With MACE-MPA-0 (machine-learned potential), we obtain for MgHfZn (P4/nmm, #129) (remark: doubtful: it relaxed to a cell whose proportions differ from the given one's by over 8%) a volume of the conventional unit cell of 116.8 Å³ and a number of formula units Z of 2.
Calculations on Ga2AlAsP2 (C2221, #20) with r²SCAN yield a cell volume (Z = 4) of 507.0 Å³.
With r²SCAN, we obtain for Mn2FeNbO6 (R3, #146) a conventional cell volume (hexagonal axes) of 331.8 Å³ and a number of formula units Z of 3.
With r²SCAN, we obtain for WSiC2 (P3m1, #156) a conventional cell volume (12 atoms) of 138.4 Å³.
Calculations on ordered CoI1.5Cl0.5 (I41/acd, #142) with r2SCAN+rVV10 yield a volume of the unit cell (96 atoms) of 3313 Å³.
With PBE, we obtain for WP (P-6m2) a volume of the conventional unit cell of 29.35 Å³ and a number of atoms in the cell of 2.
With PBE, we obtain for Zn2HgSTe2 (P3m1, #156) a volume of the unit cell of 173.6 Å³ and a number of formula units Z of 1.
With PBEsol, we obtain for YZrCo2 (P4/mmm, #123) a conventional cell volume of 66.99 Å³ and a number of formula units Z of 1.
With rVV10, we obtain for PbSb (R3m, #160) a volume of the unit cell (hexagonal axes, Z = 6) of 459.2 Å³.
With HSE06, we obtain for V2Ru (P4/mmm, #123) a volume of the conventional unit cell of 78.04 Å³ and a number of atoms in the cell of 6.
With GAM, we obtain for PbGeS2 (P4/mmm, #123) a conventional cell volume (Z = 1) of 102.7 Å³.
With HISS, we obtain for Zr2CAs (P63/mmc, #194) a conventional cell volume of 129.6 Å³, a number of formula units Z of 2 and a volume per atom of 16.20 Å³.